* magnesium cadmium zinc selenide (MgCd3Zn2Se6) (P3m1): HSE06 hybrid DFT theoretical Eg^dir 1.828 eV, orientationally averaged effective hole mass (harmonic average) 0.416 m_e
* W3Cu2 (I4/mmm): r2SCAN meta-GGA lowest zone-center optical phonon frequency (negative if imaginary) 103.8 cm⁻¹
* rubidium magnesium aluminum hydride (RbMgAlH6) (Imma): r2SCAN meta-GGA distance to the convex hull 0.0 meV per atom, cohesion energy 2.51 eV atom⁻¹, density 2.17 g/cc
* Rb2K2SI2 (I4/mmm): r2SCAN+rVV10 theoretical min. direct gap (incl. SOC) 1.76 eV
* Ra3SiO5 (I4/mcm): r2SCAN meta-GGA effective hole mass parallel to the ab plane 0.81 m_e, mh* along c 39 m_e
* intermetallic Sr6InAl (I4/mmm): r2SCAN meta-GGA shortest Sr–Al distance 3.48 Å, shortest Sr–In distance 3.48 Å, Sr–Sr nearest-neighbor distance 3.86 Å
* intermetallic LaRuZnGa2 (P4/mmm): r2SCAN meta-GGA shear modulus of elasticity 40.9 GPa, modulus of elasticity 108 GPa, Poisson's coefficient ν 0.32, density 6.97 g/cc, K 97.4 GPa, elastic anisotropy (universal index) 5.5
* Fe2SbSe3 (Pm): r2SCAN meta-GGA maximum integrated spin magnetization within an atomic sphere 3.01 Bohr magnetons
* In2AsP (P-4m2), As vacancy, in the growth that favours it most: r2SCAN+rVV10 with HSE06 band edges (remark: further charges may be stable) formation energy ΔEf with the Fermi level at the center of the bandgap 1.73 eV
* CsOsH2Br8 (P-1): r2SCAN+rVV10 electron effective mass m* 4.10 m_e
* TlAlGeS3 (P2_1/m), aluminum vacancy defect (v_Al), optimal growth conditions for forming the defect: r2SCAN with HSE06 band edges (remark: further charges may be stable) energy of formation for net charge +1 with the electron chemical potential at the VBM 2.52 eV, energy of formation for net charge 0 with the electron chemical potential at the VBM 1.83 eV, energy of formation for net charge -1 with the electron chemical potential at the VBM 1.84 eV, energy of formation for net charge -3 with the electron chemical potential at the VBM 2.11 eV
* La6Ge2RuS14 (P3): r2SCAN meta-GGA (remark: signs depend on the cell's orientation) piezoelectric coefficient d11 0.0 pC/N, piezoelectric coefficient d14 1.1 pC/N, piezoelectric coefficient d15 5.7 pC/N, piezoelectric coefficient d22 -0.4 pC/N, piezoelectric coefficient d31 6.7 pC/N, piezoelectric coefficient d33 -10.9 pC/N
* intermetallic Mn3Fe4Co (P2/m): MACE-MPA-0 (machine-learned potential) lowest zone-center optical phonon frequency (negative if imaginary) 86.21 cm⁻¹
* perovskite MgNi3C: BLYP net magnetic moment μ 0.00 μ_B/atom
* Cd2InSbO6 (R3): SCAN orientationally averaged effective hole mass (harmonic average) 2.358 m_e
* silver gold oxide (Ag3Au3O4) (R-3m): SevenNet-l3i5 (machine-learned potential) volume 17.8 Å³/atom
* Sc3Ir2Au (P4/mmm): r2SCAN meta-GGA bare Drude plasma energy 4.94 eV, unscreened plasma energy (minimum over polarisation directions) 4.35 eV, energy of the lowest plasmon mode 11.83 eV, plasmonic FOM (−Re ε/Im ε) at 633 nm 0.57, solar absorptance at zero transmittance 40 %, visible light transmittance of a 10 nm film 43 %
* NbCu3Po4(1 1 1) surface (P-43m): r2SCAN+rVV10 (remark: may be polar) E_surf 0.68 J/m2
* Fm-3m VN(100) on F-43m CdS(100): r2SCAN+rVV10 (remark: this method failed a lab check: work of separation) separation work 0.859 J/m2
* Rb2TaSBr5 (I4mm): r2SCAN+rVV10 distance to the convex hull 0.0 meV per atom, cohesion energy 3.79 eV atom⁻¹, density 4.64 g/cc, E_form (SOC) -1.515 eV atom⁻¹
* InAl2P2As (Imm2): HSE06 hybrid DFT theoretical Eg^dir 1.920 eV
* Ba2MnPt3Sb4 (P-4m2): r2SCAN+rVV10 5d-projected local density of states at the Fermi level per eV per barium atom 0.26, 3d-projected local density of states at the Fermi level per eV per manganese atom 0.35, 5d-projected local density of states at the Fermi level per eV per platinum atom 0.30, 5s-projected local density of states at the Fermi level per eV per antimony atom 0.039, 5p-projected local density of states at the Fermi level per eV per antimony atom 0.36
* intermetallic La3Pt4Ga2 (C2/m): r2SCAN meta-GGA reflectivity (450 nm) 43 %, reflectivity (550 nm) 47 %, reflectivity (633 nm) 53 %, reflectivity (650 nm) 55 %
* barium zinc silver silicide (BaZn2AgSi) (I4mm): r2SCAN meta-GGA density of electronic states g(E) within roughly 0.2 eV on either side of the Fermi level 0.371 states/eV per atom, Drude plasma energy ħω_p averaged over directions 4.899 eV, basal-plane Drude plasma energy ħω_p 4.883 eV, Drude plasma frequency for light polarized along c 4.930 eV, mean ρ0 × λ over crystal directions 15.43 10⁻¹⁶ Ω m², ρ0λ within the basal plane 14.46 10⁻¹⁶ Ω m²
* barium calcium gallium oxide (BaCaGa4O8) (Imm2), electrons: r2SCAN + SOC thermopower at room temperature for a doping level of 1e+18 cm⁻³ -366 uV/K, thermopower at room temperature for a doping level of 1e+19 cm⁻³ -180 uV/K, thermopower at room temperature for a doping level of 1e+20 cm⁻³ -53 uV/K
* CsDy(SeO4)2 (P-3): r2SCAN meta-GGA ΔHf -1.71 eV atom⁻¹
* intermetallic IrRhZnAl (F-43m): mTASK (remark: doubtful) density of electronic states g(E) within roughly 0.4 eV on either side of the Fermi level 0.261 states/eV per atom
* scandium tin selenide (Sc2SnSe4) (Cmcm): r2SCAN meta-GGA distance to the convex hull 44 meV per atom, cohesion energy 4.55 eV atom⁻¹, density 5.08 g/cc, E_form (SOC) -1.489 eV atom⁻¹
* strontium monoaluminate (P6_3), substitutional magnesium on the aluminum site (Mg_Al), crystallographic site 6c, frac. coords. [0.02, 0.34, 0.7]: r2SCAN with HSE06 band edges unpaired electron count at charge +1 0.00, unpaired electron count at charge 0 1, unpaired electron count at charge -1 0.00
* rubidium calcium tantalum sulfide (RbCaTaS4) (P2_1/m): r2SCAN+rVV10 ΔHf -1.63 eV atom⁻¹
* TiPtGa (P63/mmc): r2SCAN+rVV10 (remark: doubtful: it includes the strain energy of another functional's geometry) ΔHf -0.91 eV atom⁻¹
* C4H12F6N2Si (C2/c): r2SCAN+rVV10 ⟨V_Bader⟩(N) 10.5 Å^3, ⟨V_Bader⟩(H) 4.7 Å^3, ⟨V_Bader⟩(Si) 2.3 Å^3, ⟨V_Bader⟩(C) 7.8 Å^3, ⟨V_Bader⟩(F) 14.9 Å^3